{"formula": "Y2AlSi2", "sg": "Immm", "xc": "DFT (PBE)", "cell volume V [Å³]": 204.2, "number of atoms in the cell": 10, "volume per atom [Å³]": 20.42}
{"formula": "tetragonal BiOBr", "sg": "P4/nmm", "xc": "r²SCAN+rVV10", "unit cell volume [Å³]": 125.8, "number of formula units Z": 2, "volume per atom [Å³]": 20.96}
{"formula": "Ba3Zn8In3", "sg": "Immm", "xc": "r2SCAN meta-GGA", "volume of the conventional unit cell [Å³]": 670.9, "number of atoms in the cell": 28, "volume per atom [Å³]": 23.96}
{"formula": "Ir3Si2", "sg": "C2/m", "xc": "rev-vdW-DF2", "cell volume [Å³]": 143.3, "number of atoms in the cell": 10}
{"formula": "Cs3RhF6", "sg": "R-3", "xc": "PET-MAD-S 1.6 (machine-learned potential)", "cell volume (hexagonal axes) [Å³]": 637.5, "number of atoms in the cell": 30}
{"formula": "Ta4NbPt", "sg": "Amm2", "xc": "MACE-MPA-0 (machine-learned potential)", "volume of the unit cell (Z = 2) [Å³]": 213.3}
{"formula": "PbMn5S6", "sg": "P3m1", "xc": "DFT (PBEsol)", "cell volume [Å³]": 265.2, "number of atoms in the cell": 12}
{"formula": "Ni2InSn3", "sg": "Pn-3m", "xc": "PET-OMat-S (machine-learned potential)", "conventional cell volume (Z = 2) [Å³]": 245.0}